Within r2SCAN meta-GGA, tetragonal Ca2MgNi4Ge3 (space group P-4m2, No. 115) is found to have a resistivity times mean free path along worst axis of 19.8 ×10⁻¹⁶ Ω m².